crystal, symmetry, case, theory, result
ErAl3(BO3)4, R32, at 600 K, r2SCAN, cubic forces at classical thermal displacements percent of harmonic 16; four phonon percent of heat carrying phonons scattering 10; tunnelling percent of conductivity 21
rhombohedral CaPd2Ga, R-3m, -, r2SCAN, interband ε2 (0.5 eV) 16; interband ε2 (0.75 eV) 5.6; interband ε2 (1 eV) 3.3; interband ε2 (1.25 eV) 2.6; interband ε2 (1.5 eV) 2.4; interband ε2 (2 eV) 4.6
BaLaAuTe2S, Cmcm, -, r2SCAN+rVV10, quadrupole coupling size (La) 21.3 MHz; highest NQR line (La) 4.54 MHz; field gradient Vzz (Te) 27.9 ×10²¹ V/m²; field gradient's asymmetry (Te) 0.11; field gradient Vzz (S) 8.36 ×10²¹ V/m²; field gradient's asymmetry (S) 0.77
monoclinic Ga3Al2P2Sb3, Cm, "(0 1 0) face, slab thickness = 8.3 Å", N12-SX, surface electron affinity 3.7 eV
FeB4O7, P21/m, -, r2SCAN+U shifted to the HSE06 gap, onset of direct absorption at 1 per μm 4.47 eV; calculated onset above band gap 0.46 eV; onset of direct absorption at 10 per μm 7.30 eV; direct absorption at 589 nm 0.00 per μm; efficiency of an ideal solar cell 0.5 μm thick by direct absorption 0.0 %
Cs3RbTc2O8, C2/m, -, HSE06, sizes of the largest moments within atomic spheres (Tc) 0.42 μB
monoclinic Ba6BiSe2Br3, C2/m, -, r2SCAN+rVV10, states at Fermi level with spin-orbit coupling 0.37 per eV per atom
AgIrF5, C2/c, -, r2SCAN, hole mass (along c) 2.0 m_e; hole mass (normal to the bc plane) 6.9 m_e
junction between YInO3 and LaSc0.5Lu0.5O3 (substrate: KNbO3(001)), -, -, a dielectric-dependent hybrid + spin-orbit coupling, calculated first layer's gap 4.822 eV; calculated second layer's gap 6.335 eV
tetragonal FeIr8, I4/mmm, (1 0 0) face, r2SCAN, work function 4.9 eV
trigonal barium manganese tantalate, P-3m1, at a temperature of 300 K, r2SCAN+U, cubic forces at classical thermal displacements percent of harmonic 15; four phonon percent of heat carrying phonons scattering 9; tunnelling percent of conductivity 11
monoclinic tricalcium tungstate, C2/m, -, r2SCAN, elastic constant (C46) -2.4 GPa
spinel Co2FeS4, -, -, r2SCAN, vibrational free energy (50 K) 49 meV/atom; vibrational free energy (100 K) 48 meV/atom; vibrational free energy (200 K) 38 meV/atom; vibrational free energy (298 K) 19 meV/atom; vibrational free energy (600 K) -80 meV/atom; vibrational free energy (1000 K) -268 meV/atom
orthorhombic NaLiYb2F8, Cmcm, -, r2SCAN, formation energy -3.8 eV per atom
Hf2AuB2, Cmmm, -, r2SCAN, formation energy -0.8 eV per atom
CsCoCl3, P63/mmc, -, r2SCAN+U+rVV10, hole mass (in the ab plane) 4.0 m_e; hole mass (along c) 2.2 m_e